Calculated properties

## ScHfInAl (space group P4mm)
DFT-r2SCAN results
electronic density of states N(EF) with SO coupling: 0.66 per eV per atom

## Zr4GaGe (space group I422)
DFT-r2SCAN results
Ga quadrupolar coupling constant CQ (absolute value): 40.7 MHz
highest pure quadrupole resonance frequency of gallium: 20.3 MHz
principal component of the electric field gradient at the germanium site: 9.63 ×10²¹ V/m²
Ge quadrupolar asymmetry parameter ηQ: 0.00
Ge quadrupolar coupling constant CQ (absolute value): 45.6 MHz
highest pure quadrupole resonance frequency of germanium: 7.61 MHz

## ScPd4Cu (space group Cmmm)
DFT-r2SCAN results
Cu quadrupolar coupling constant CQ (absolute value): 17.3 MHz
highest pure quadrupole resonance frequency of copper: 8.66 MHz

## Tb4Sb3 (space group I-43d)
r²SCAN+rVV10 results
optical reflectivity R at 450 nm: 39 %
optical reflectivity R at 550 nm: 35 %
optical reflectivity R at 633 nm: 40 %
optical reflectivity R at 650 nm: 40 %

## LaAu2GaAl (space group P4/nmm)
DFT-r2SCAN results
ε2^inter(0.5 eV): 58
ε2^inter(0.75 eV): 37
ε2^inter(1 eV): 37
ε2^inter(1.25 eV): 27
ε2^inter(1.5 eV): 21
ε2^inter(2 eV): 16

## La4Sb3O4 (space group Amm2), 121Sb nuclear gamma resonance (NGR) spectrum
DFT-r2SCAN results
average isomer shift relative to InSb: -0.64 mm/s

## Bi2FeGaO6 (space group P21/c)
r²SCAN+U results
E_form: -1.61 eV/atom

## ZrNbSn (space group I4/mmm)
DFT-r2SCAN results
volume: 21.2 Å3/atom